First-principles data

Formula  Space group  Theory  Result
Ru₂HfGe  P4/mmm  GAM  cell volume 60.41 Å³; number of atoms in the cell 4; volume per atom 15.10 Å³
MnRh4In3  P4/mmm  r²SCAN  cell volume 126.9 Å³; number of formula units Z 1
Si₆CGe₅  C2  r²SCAN  cell volume 455.3 Å³; number of formula units Z 2; volume per atom 18.97 Å³
Tb₂H₄Se  R3̄m  r²SCAN  cell volume (hexagonal axes) 266.1 Å³; number of atoms in the cell 21
GeSi₅C₂  Amm2  HSE  cell volume 240.6 Å³; number of formula units Z 2
CdLiSBr  P3m1  LDA  cell volume 95.65 Å³; number of formula units Z 1
LiCa2CuN2  P42/mnm  r²SCAN  cell volume 182.5 Å³; number of formula units Z 2
Cd₄GeS₃Te₂  I4mm  MACE-MPA-0 (machine-learned potential)  cell volume 508.1 Å³; number of formula units Z 2
PdRb₂Sb₂  Cmcm  r²SCAN  cell volume 723.6 Å³; number of atoms in the cell 20
IrTi₂N  R3̄m  HISS  cell volume (hexagonal axes) 144.7 Å³; number of atoms in the cell 12
Hf2RhCu3Al2  P3m1  GGA-PBEsol  cell volume 121.5 Å³; number of formula units Z 1
ordered Fr₃SeI₀.₅Br₀.₅  P6̄m2  GGA-PBEsol  cell volume 561.8 Å³; number of atoms in the cell 10